Within r2SCAN with HSE06 band edges, Co at the Zr position in B₆Ba₇O₁₈Zr in #148 (in the growth that favours it most) is found to have an E_form at the VBM (q = +1) of 1.26 eV, an E_form at the VBM (q = 0) of 1.20 eV, an E_form at the VBM (q = -1) of 2.63 eV, an E_form at the VBM (q = -2) of 5.14 eV and an E_form at the VBM (q = -3) of 10.18 eV. Tl on Pb's site in Pb2ZrTiO6 in R3m (site 3a at 0 0 0, in the growth that favours it most) was studied in r2SCAN with HSE06 band edges, where its E_form at the VBM (q = +1) equals 0.10 eV and its E_form at the VBM (q = -1) equals 1.90 eV. Within r2SCAN with HSE06 band edges, O vacancy in RbZr2(PO4)3 in R-3c (site 36f at 0.03 0.2 0.9, in the growth that favours it most) is found to have an E_form at the VBM (q = +2) of -4.52 eV, an E_form at the VBM (q = +1) of -1.05 eV, an E_form at the VBM (q = 0) of 1.54 eV, an E_form at the VBM (q = -1) of 7.18 eV and an E_form at the VBM (q = -2) of 13.45 eV. Within r2SCAN+rVV10 with HSE06 band edges, a missing Zn atom in ordered Cd₀.₅Zn₀.₅Te in #115 (in the growth that favours it most) is found to have an E_form at the VBM (q = +2) of 1.85 eV, an E_form at the VBM (q = 0) of 1.83 eV, an E_form at the VBM (q = -1) of 1.87 eV and an E_form at the VBM (q = -2) of 2.47 eV. Within r2SCAN with HSE06 band edges, O vacancy in WO3 in Pbcn (site 8d at 0.22 0.49 0.01, in the growth that favours it most) (remark: further charges may be stable) is found to have an E_form at the VBM (q = +2) of -4.25 eV, an E_form at the VBM (q = +1) of -1.39 eV and an E_form at the VBM (q = 0) of 1.49 eV. Within r2SCAN with HSE06 band edges, a missing Sn atom in O₄Sn₃ in #135 (site 8h at 0.15 0.17 0, in the growth that favours it most) (remark: further charges may be stable) is found to have an E_form at the VBM (q = -2) of 4.59 eV. Al at the Zn position in MgS₃Zn₂ in #44 (in the growth that favours it most) was studied in r2SCAN with HSE06 band edges, where its E_form at the VBM (q = +1) equals -2.27 eV, its E_form at the VBM (q = 0) equals 1.37 eV and its E_form at the VBM (q = -1) equals 5.22 eV. Within r2SCAN with HSE06 band edges, Ni on Mg's site in MgCuP in Pnma (in the growth that favours it most) (remark: further charges may be stable) is found to have an E_form at the VBM (q = 0) of 1.35 eV, an E_form at the VBM (q = -1) of 1.49 eV and an E_form at the VBM (q = -2) of 2.00 eV. A missing K atom in GeK₂Se₃ in #2 (site 2i at 0.1 0.2 0.12, in the growth that favours it most) was studied in r2SCAN+rVV10 with HSE06 band edges (remark: further charges may be stable), where its E_form at the VBM (q = 0) equals 1.21 eV and its E_form at the VBM (q = -1) equals 2.09 eV. Interstitial In in rhombohedral In₂O₃ (in the growth that favours it most) was studied in r2SCAN with HSE06 band edges (remark: further charges may be stable), where its E_form at the VBM (q = +3) equals -5.10 eV, its E_form at the VBM (q = +2) equals -2.53 eV and its E_form at the VBM (q = 0) equals 2.85 eV. Within r2SCAN with HSE06 band edges, a Zn antisite on the S site in S₄Y₂Zn in #62 (site 8d at 0.17 0.52 0.25, in the growth that favours it most) (remark: further charges may be stable) is found to have an E_form at the VBM (q = -2) of 9.81 eV. Within r2SCAN with HSE06 band edges, Si at the vanadium position in Ba₂N₃V in #64 (in the growth that favours it most) (remark: further charges may be stable) is found to have an E_form at the VBM (q = -1) of 1.54 eV. A Mg antisite on the Sn site in Ag₂MgS₄Sn in #82 (in the growth that favours it most) was studied in r2SCAN with HSE06 band edges (remark: further charges may be stable), where its E_form at the VBM (q = +1) equals 2.07 eV, its E_form at the VBM (q = -1) equals 2.61 eV and its E_form at the VBM (q = -2) equals 3.79 eV. Within r2SCAN with HSE06 band edges, Mg on Ga's site in Ga5As3S3 in Pmm2 (site 2g at 0 0.35 0.03, in the growth that favours it most) (remark: further charges may be stable) is found to have an E_form at the VBM (q = 0) of 1.21 eV and an E_form at the VBM (q = -1) of 1.70 eV. Al on Zn's site in 10H-ZnS in P63mc (site 2a at 0 0 0.2, in the growth that favours it most) was studied in r2SCAN with HSE06 band edges, where its E_form at the VBM (q = +1) equals -2.04 eV, its E_form at the VBM (q = 0) equals 1.30 eV and its E_form at the VBM (q = -1) equals 5.17 eV. Within r2SCAN+rVV10 with HSE06 band edges, interstitial Cu in KCuS in Pnma (in the growth that favours it most) is found to have an E_form at the VBM (q = +1) of -0.01 eV, an E_form at the VBM (q = 0) of 2.10 eV and an E_form at the VBM (q = -1) of 4.49 eV.